r2SCAN predicts that the (201) face of orthorhombic YRhGa in No. 62 has a surface energy of 1.46 J/m².
r2SCAN gives La2RuIn8 in P4/mmm a magnitude of C$_{Q}$(Ru) of 15.9 MHz and a highest-frequency Ru NQR line of 4.77 MHz.
r2SCAN predicts that monoclinic Y$_{3}$Pt$_{4}$Zn$_{2}$ in No. 12 has a Pt–Zn nearest-neighbor distance of 2.52 Å and an Y–Pt nearest-neighbor distance of 2.90 Å.
r2SCAN predicts that monoclinic CaYAgS$_{3}$ in No. 12 has a frequency of the strongest IR mode of 191 cm-1, an intensity of the strongest infrared line of 887 km/mol, an infrared intensity sum of 2764 km/mol and a highest LO frequency of the IR-active modes of 335 cm-1.
r2SCAN gives 121Sb Mössbauer spectroscopy of orthorhombic Ba$_{2}$Sn$_{3}$Sb in No. 69 a δ(Sb) relative to InSb of -1.85 mm/s, an eQV_zz(Sb) of 11.01 mm/s, an antimony electric field gradient (V$_{zz}$) of -25.1 ×10²¹ V/m² and an EFG asymmetry parameter η at the Sb site of 0.05.
r2SCAN gives tetragonal YPd$_{7}$As$_{2}$ in No. 139 an orbital-resolved DOS at E$_{F}$ for Y 4d (eV⁻¹ per Y atom) of 0.24, an orbital-resolved DOS at E$_{F}$ for Pd 4d (eV⁻¹ per Pd atom) of 0.31, an orbital-resolved DOS at E$_{F}$ for As 4s (eV⁻¹ per As atom) of 0.057 and an orbital-resolved DOS at E$_{F}$ for As 4p (eV⁻¹ per As atom) of 0.59.
r2SCAN with HSE06 band edges gives Bi on Ag's site in rhombohedral AgBiSe2 in R-3m (in the growth that favours it most) (remark: further charges may be stable) a defect formation energy ΔH$_{D}$,q (q = +2, E$_{F}$ = E$_{V}$) of -0.43 eV, a defect formation energy ΔH$_{D}$,q (q = +1, E$_{F}$ = E$_{V}$) of 0.29 eV and a defect formation energy ΔH$_{D}$,q (q = 0, E$_{F}$ = E$_{V}$) of 1.01 eV.
r2SCAN predicts that orthorhombic Y$_{3}$Ru$_{2}$Sn$_{7}$ in No. 65 has a formation enthalpy of -0.46 eV atom⁻¹.
r2SCAN+rVV10 predicts that Nb(S2)(P2S6) in Cmce has a Nb 4d orbital occupancy per atom of 4.0, a Nb 4d-band center vs. VBM (occupied states) of -2.98 eV, a P 3p orbital occupancy per atom of 2.8, a S 3p orbital occupancy per atom of 4.3 and a S 3p-band center vs. VBM (occupied states) of -3.39 eV.
r2SCAN gives Pt2CuGe in P4/mmm an imaginary part of the interband dielectric function at 0.5 eV of 19, an imaginary part of the interband dielectric function at 0.75 eV of 14, an imaginary part of the interband dielectric function at 1 eV of 15, an imaginary part of the interband dielectric function at 1.25 eV of 16, an imaginary part of the interband dielectric function at 1.5 eV of 16 and an imaginary part of the interband dielectric function at 2 eV of 18.
MACE-MPA-0 (machine-learned potential) predicts that Mo2RuNiSi2 in F-43m has a bulk modulus K of 202 GPa.
HSE06+D3 predicts that a sheet of MgPSe3 in R-3 (2 layers) has a cleaving energy of 0.21 J/m².
r2SCAN+rVV10 predicts that monoclinic C$_{6}$H$_{6}$AgBF$_{4}$N$_{4}$ in No. 7 has a silver electric field gradient (V$_{zz}$) of -24.1 ×10²¹ V/m², an EFG asymmetry parameter η at the Ag site of 0.12, a boron electric field gradient (V$_{zz}$) of -0.194 ×10²¹ V/m², an EFG asymmetry parameter η at the B site of 0.67, a magnitude of C$_{Q}$(B) of 0.190 MHz and a highest-frequency B NQR line of 0.102 MHz.
r2SCAN gives GdPt2AlSi in P4/nmm a formation enthalpy of -1.20 eV atom⁻¹.
HSE06 predicts that monoclinic Sr$_{2}$BiRhO$_{6}$ in No. 12 has an electronic dielectric constant of 7.58, a refractive index n of 2.75, a birefringence of 0.196, a reflectivity below the band gap of 0.218 and an α$_{e}$ of 22.1 Å³ per formula unit.
Experimentally, Ti (β, Im-3m) has an activation energy of diffusion of 2.797 eV (for Mn, above about 1200 C, radioactive tracer). r2SCAN predicts that Mn migration by the vacancy mechanism in Ti in P63/mmc (hcp, on Ti's site, paired with a vacancy of Ti) has a 2D migration barrier in the (0 0 1) plane of 0.84 eV, an energy of the highest saddle point for an impurity jump of 0.84 eV, a migration barrier ΔE$_{m}$ in all three dimensions (upper limit) of 0.94 eV, a Q$_{d}$ of 3.09 eV, a formation energy of a vacancy of 2.34 eV and an E$_{b}$(sol–vac) (attraction positive) of 0.10 eV.
r2SCAN predicts that tetragonal Pt$_{2}$AgIn$_{2}$ in No. 127 has a Pt 5d orbital occupancy per atom of 9.1, a Pt 5d-band center vs. E$_{F}$ (occupied states) of -3.27 eV, an Ag 4d orbital occupancy per atom of 9.8, an Ag 4d-band center vs. E$_{F}$ (occupied states) of -4.53 eV, an In 5s orbital occupancy per atom of 1.1 and an In 5s-band center vs. E$_{F}$ (occupied states) of -6.49 eV.
r2SCAN predicts that Sc3Zn4Sn2 in C2/m has a Sc 3d orbital occupancy per atom of 2.1, a Sc 3d-band center vs. E$_{F}$ (occupied states) of -1.70 eV, a Zn 3d orbital occupancy per atom of 9.9, a Zn 3d-band center vs. E$_{F}$ (occupied states) of -7.62 eV, a Sn 5s orbital occupancy per atom of 1.5 and a Sn 5s-band center vs. E$_{F}$ (occupied states) of -8.08 eV.
r2SCAN predicts that HfNb3Co8 in R3m has a Hf 5d orbital occupancy per atom of 3.2, a Hf 5d-band center vs. E$_{F}$ (occupied states) of -2.76 eV, a Nb 4d orbital occupancy per atom of 4.4, a Nb 4d-band center vs. E$_{F}$ (occupied states) of -2.41 eV, a Co 3d orbital occupancy per atom of 7.7 and a Co 3d-band center vs. E$_{F}$ (occupied states) of -2.65 eV.
r2SCAN+U predicts that triclinic SrV$_{4}$O$_{10}$ in No. 2 has a hole mass m$_{h}$ at 17° off the b-axis of 2.5 m_e and a hole mass 17° off the bc-plane normal of 5.9 m_e.
r2SCAN+rVV10 predicts that Hf4InC2Se in P-6m2 has an average volume per atom of 16.6 Å3/atom.
BEEF-vdW predicts that rhombohedral BeCd$_{3}$TeSe$_{3}$ in No. 160 (remark: doubtful) has a hole effective mass (harmonic mean over directions) of 0.285 m_e.
r2SCAN+rVV10 gives triclinic C$_{24}$H$_{28}$N$_{4}$O$_{14}$ in No. 1 a N 2p orbital occupancy per atom of 3.6 and a N 2p-band center vs. VBM (occupied states) of -6.30 eV.
PBEsol gives Lu4Au3Li in P4/mmm (on the lattice of Y4Au3Li) an average nearest-neighbor distance of 3.034 Å and a mean bond length between the Lu site and its 14 nearest neighbours of 3.308 Å.
r2SCAN predicts that the (001) face of monoclinic Pt$_{3}$Ge in No. 12 (outermost layer a half-occupied layer of Pt, subsurface Ge) has a surface energy of 1.72 J/m².
r2SCAN gives orthorhombic RbC$_{6}$O$_{2}$Br$_{4}$ in No. 19 a Rb 4p orbital occupancy per atom of 6.0, a Rb 4p-band center vs. VBM (occupied states) of -10.31 eV, a C 2p orbital occupancy per atom of 2.4, a C 2p-band center vs. VBM (occupied states) of -6.12 eV, an O 2p orbital occupancy per atom of 4.7 and an O 2p-band center vs. VBM (occupied states) of -4.06 eV.
r2SCAN+U+rVV10 gives Fe2PtCl8 in C2/m an electron effective mass m$_{e}$* along the b direction of 13 m_e and an electron mass 21° off the ab-plane normal of 43 m_e.
HSE06 gives orthorhombic CsLiGd$_{2}$S$_{4}$ in No. 63 a calculated minimum direct band gap of 2.87 eV.
r2SCAN predicts that tetragonal SrCu$_{2}$F$_{8}$ in No. 82 has a Pugh ratio (K/G) of 3.70, a speed of longitudinal sound waves of 3.39 km/s, a S-wave velocity V$_{S}$ of 1.51 km/s, a mean sound velocity v$_{m}$ of 1.71 km/s, a T$_{Debye}$ of 216 K and a minimum phonon thermal conductivity of 0.65 W/m·K.
r2SCAN+rVV10 gives monoclinic Ti$_{8}$C$_{3}$N$_{4}$ in No. 12 a shear modulus of elasticity of 185 GPa and an E-modulus of 449 GPa.
r2SCAN+rVV10 gives a configurationally random alloy of GeSe$_{0.25}$S$_{0.75}$ in No. 62 a mixing enthalpy ΔH$_{mix}$ of 3.7 meV atom⁻¹, an Ω (regular solution model) of 0.039 eV per shared site, a mass per unit volume of 4.44 g cm⁻³ and a volume expansion relative to Vegard's rule of 0.4 %.
r2SCAN+U+rVV10 gives monoclinic V$_{2}$Cl$_{3}$F in No. 12 an intralayer electron effective mass of 4.7 m_e, an electron DOS mass m$_{de}$ of 11 m_e, a conduction band effective density of states N$_{c}$ at 300 K of 9.2e+20 per cm³, an E(next same-spin CB) − E(lowest CB) of 0.04 eV, an effective mass (holes) of 9.8 m_e and a m$_{h}$* (∥ layers) of 6.6 m_e.